{"compound": "Ca₃Cr₃(AsO₄)₄", "space_group": "#14", "method": "r2SCAN+U", "enthalpy of formation [eV atom⁻¹]": -2.1}
{"compound": "KTlS", "space_group": "#62", "method": "GGA-PBEsol", "enthalpy of formation [eV atom⁻¹]": -0.7}